Simulation summary

VTi2C2 in C2/m, (001) surface plane, film thickness 5.5 Å by PBEsol+DMFT -> electronic heat capacity coefficient γ 11.915 mJ/(mol K²)
Sn2PdZr6 in P-62m by r2SCAN -> energy above hull 16 meV/atom, cohesive energy 5.50 eV/atom, states at Fermi level 0.77 per eV per atom, unenhanced Sommerfeld coefficient 16.29 mJ/(mol K²), density 7.44 g/cm³, formation energy with spin-orbit coupling -0.524 eV/atom
Pd7Y3As4 in C2/m by r2SCAN -> energy above hull 0.0 meV/atom, cohesive energy 4.74 eV/atom, states at Fermi level 0.52 per eV per atom, unenhanced Sommerfeld coefficient 17.2 mJ/(mol K²), density 8.75 g/cm³
Li3RhH4 in Cmcm by r2SCAN -> vibrational entropy (50 K) 7.2 J/(mol K), vibrational entropy (100 K) 26.4 J/(mol K), vibrational entropy (200 K) 71.2 J/(mol K), vibrational entropy (298 K) 110.4 J/(mol K), vibrational entropy (600 K) 204.0 J/(mol K), vibrational entropy (1000 K) 289.6 J/(mol K)
μ-Co7Nb6 in R-3m by r2SCAN -> isochoric heat capacity (50 K) 68 J/(mol K), isochoric heat capacity (100 K) 190 J/(mol K), isochoric heat capacity (200 K) 278 J/(mol K), isochoric heat capacity (298 K) 303 J/(mol K), isochoric heat capacity (600 K) 318 J/(mol K), isochoric heat capacity (1000 K) 322 J/(mol K)
Mg3(AsO4)2 in P21/c by r2SCAN -> isochoric heat capacity (50 K) 27 J/(mol K), isochoric heat capacity (100 K) 84 J/(mol K), isochoric heat capacity (200 K) 177 J/(mol K), isochoric heat capacity (298 K) 229 J/(mol K), isochoric heat capacity (600 K) 291 J/(mol K), isochoric heat capacity (1000 K) 311 J/(mol K) [experimental value: Mg3(AsO4)2 (phase not stated): heat capacity 236.31 J/(mol K) (single crystal, 298.15 K)]
CuNi3O in Pm-3m by r2SCAN -> energy above hull 313 meV/atom, cohesive energy 4.29 eV/atom, states at Fermi level 0.52 per eV per atom, unenhanced Sommerfeld coefficient 6.15 mJ/(mol K²), density 8.09 g/cm³
La5RuGa2 in Pbam by r2SCAN -> energy above hull 2 meV/atom, cohesive energy 4.44 eV/atom, states at Fermi level 0.85 per eV per atom, unenhanced Sommerfeld coefficient 16.08 mJ/(mol K²), density 6.60 g/cm³
NiDySb in F-43m by r2SCAN -> isochoric heat capacity (50 K) 25.2 J/(mol K), isochoric heat capacity (100 K) 53.7 J/(mol K), isochoric heat capacity (200 K) 68.7 J/(mol K), isochoric heat capacity (298 K) 72.0 J/(mol K), isochoric heat capacity (600 K) 74.1 J/(mol K), isochoric heat capacity (1000 K) 74.7 J/(mol K)
AlSn5Co6 in Cmmm, (010) biaxial strain, ε = +2.4% by PBEsol+DMFT -> electronic heat capacity coefficient γ 73.94 mJ/(mol K²)
amorphous Si0.56B0.44O1.78 by r2SCAN+rVV10 (remark: a learned potential made the glass; the cells have voids) -> vibrational entropy at 300 K 1.67 k_B per atom, zero-point energy 115 meV/atom
chalcopyrite MgSnAs2 in I-42d by r2SCAN+rVV10 -> isochoric heat capacity (50 K) 30.8 J/(mol K), isochoric heat capacity (100 K) 60.4 J/(mol K), isochoric heat capacity (200 K) 85.6 J/(mol K), isochoric heat capacity (298 K) 92.8 J/(mol K), isochoric heat capacity (600 K) 98.0 J/(mol K), isochoric heat capacity (1000 K) 99.2 J/(mol K)
YNiSb in F-43m by r2SCAN -> isochoric heat capacity (50 K) 21.6 J/(mol K), isochoric heat capacity (100 K) 51.0 J/(mol K), isochoric heat capacity (200 K) 67.5 J/(mol K), isochoric heat capacity (298 K) 71.4 J/(mol K), isochoric heat capacity (600 K) 74.1 J/(mol K), isochoric heat capacity (1000 K) 74.4 J/(mol K)
Tc2Ru5Ir in Amm2 by r2SCAN -> energy above hull 0.0 meV/atom, cohesive energy 6.52 eV/atom, states at Fermi level 0.68 per eV per atom, unenhanced Sommerfeld coefficient 12.80 mJ/(mol K²), density 13.53 g/cm³, formation energy with spin-orbit coupling -0.127 eV/atom
AlZnIr2Ca2 in Ibam by r2SCAN -> energy above hull 78 meV/atom, cohesive energy 4.47 eV/atom, states at Fermi level 0.27 per eV per atom, unenhanced Sommerfeld coefficient 3.78 mJ/(mol K²), density 7.72 g/cm³, formation energy with spin-orbit coupling -0.532 eV/atom
NiPtCo2 in Pmma by PBEsol+DMFT -> electronic heat capacity coefficient γ 67.56 mJ/(mol K²)
ScSbO4 in Cmmm by r2SCAN -> vibrational entropy (50 K) 3.6 J/(mol K), vibrational entropy (100 K) 18.0 J/(mol K), vibrational entropy (200 K) 58.8 J/(mol K), vibrational entropy (298 K) 97.8 J/(mol K), vibrational entropy (600 K) 185.4 J/(mol K), vibrational entropy (1000 K) 257.4 J/(mol K)
LaYGeSe in R3m by r2SCAN+rVV10 -> energy above hull 39 meV/atom, cohesive energy 5.48 eV/atom, states at Fermi level 0.14 per eV per atom, unenhanced Sommerfeld coefficient 1.36 mJ/(mol K²), density 5.78 g/cm³
yttrium monoxide (YO) in R-3m by r2SCAN -> vibrational entropy (50 K) 3.2 J/(mol K), vibrational entropy (100 K) 13.0 J/(mol K), vibrational entropy (200 K) 33.0 J/(mol K), vibrational entropy (298 K) 48.8 J/(mol K), vibrational entropy (600 K) 80.8 J/(mol K), vibrational entropy (1000 K) 105.6 J/(mol K)
L12 Mn3Ge by r2SCAN -> vibrational entropy (50 K) 7.2 J/(mol K), vibrational entropy (100 K) 33.6 J/(mol K), vibrational entropy (200 K) 84.4 J/(mol K), vibrational entropy (298 K) 120.4 J/(mol K), vibrational entropy (600 K) 187.6 J/(mol K), vibrational entropy (1000 K) 238.0 J/(mol K)
HfSH2 in R3m by PET-OMAD-S (machine-learned potential) -> entropy at 298.15 K 56.36 J/(mol K)
WNbSe5 in P21/m by PBEsol+DMFT -> electronic heat capacity coefficient γ 3.045 mJ/(mol K²)
IrRh9Fe2 in P4/mmm by r2SCAN -> energy above hull 25 meV/atom, cohesive energy 5.52 eV/atom, states at Fermi level 0.97 per eV per atom, unenhanced Sommerfeld coefficient 27.4 mJ/(mol K²), density 12.51 g/cm³, formation energy with spin-orbit coupling -0.073 eV/atom
Pt3VY2Si4 in P-4m2 by r2SCAN -> energy above hull 19 meV/atom, cohesive energy 5.93 eV/atom, states at Fermi level 0.22 per eV per atom, unenhanced Sommerfeld coefficient 5.2 mJ/(mol K²), density 8.92 g/cm³, formation energy with spin-orbit coupling -1.063 eV/atom
Sn16CaSr3 in Imm2 by r2SCAN -> energy above hull 69 meV/atom, cohesive energy 3.27 eV/atom, states at Fermi level 0.52 per eV per atom, unenhanced Sommerfeld coefficient 24.4 mJ/(mol K²), density 6.39 g/cm³, formation energy with spin-orbit coupling -0.285 eV/atom
SrCaZn4 in Imm2 by r2SCAN -> energy above hull 8 meV/atom, cohesive energy 1.90 eV/atom, states at Fermi level 0.50 per eV per atom, unenhanced Sommerfeld coefficient 7.14 mJ/(mol K²), density 4.89 g/cm³
U2SiO8·2H2O in Fddd by r2SCAN -> vibrational entropy (50 K) 31 J/(mol K), vibrational entropy (100 K) 94 J/(mol K), vibrational entropy (200 K) 212 J/(mol K), vibrational entropy (298 K) 313 J/(mol K), vibrational entropy (600 K) 532 J/(mol K), vibrational entropy (1000 K) 716 J/(mol K)
InPd3Ba2 in R-3m by r2SCAN -> energy above hull 75 meV/atom, cohesive energy 3.72 eV/atom, states at Fermi level 0.64 per eV per atom, unenhanced Sommerfeld coefficient 9.00 mJ/(mol K²), density 8.28 g/cm³
Zr2CaTeO8 in Cmmm by r2SCAN -> vibrational entropy (50 K) 11 J/(mol K), vibrational entropy (100 K) 48 J/(mol K), vibrational entropy (200 K) 138 J/(mol K), vibrational entropy (298 K) 218 J/(mol K), vibrational entropy (600 K) 397 J/(mol K), vibrational entropy (1000 K) 542 J/(mol K)
Ir4RuNi in Pmmm by r2SCAN -> energy above hull 39 meV/atom, cohesive energy 6.57 eV/atom, states at Fermi level 0.98 per eV per atom, unenhanced Sommerfeld coefficient 13.92 mJ/(mol K²), density 18.98 g/cm³, formation energy with spin-orbit coupling -0.007 eV/atom
CsCl-type InPd by r2SCAN -> vibrational entropy (50 K) 15.8 J/(mol K), vibrational entropy (100 K) 39.6 J/(mol K), vibrational entropy (200 K) 70.6 J/(mol K), vibrational entropy (298 K) 89.8 J/(mol K), vibrational entropy (600 K) 124.2 J/(mol K), vibrational entropy (1000 K) 149.6 J/(mol K)
HfTiSn in P-62m by r2SCAN -> energy above hull 43 meV/atom, cohesive energy 5.16 eV/atom, states at Fermi level 0.52 per eV per atom, unenhanced Sommerfeld coefficient 3.69 mJ/(mol K²), density 9.36 g/cm³, formation energy with spin-orbit coupling -0.390 eV/atom